- LaSc2N3 (P-3m1): r2SCAN unit cell volume (Z = 1) 81.30 Å³
- CsPb(BF4)3 (Cm, monoclinic): r2SCAN unit cell volume 538.9 Å³, number of formula units Z 2
- VCo4 (I4/m): r2SCAN volume of the unit cell 112.3 Å³, number of formula units Z 2, volume per atom 11.23 Å³
- CuAu-I ordered InGaAs2 (P-4m2, tetragonal): r2SCAN volume of the conventional unit cell 102.1 Å³, number of formula units Z 1
- TaVSe5 (Pm, monoclinic): PBEsol unit cell volume (Z = 1) 196.0 Å³, volume per atom 28.00 Å³
- ZnFeSi2O6 (C2/c): r²SCAN+U+rVV10 unit cell volume (40 atoms) 446.0 Å³, volume per atom 11.15 Å³
- Al4CO4 (aluminium tetraoxycarbide) (Cmc21, orthorhombic): r2SCAN unit cell volume 444.8 Å³, number of formula units Z 4, volume per atom 12.36 Å³
- ordered Cd0.75Zn0.25Te (P3m1, trigonal): LDA unit cell volume (8 atoms) 255.8 Å³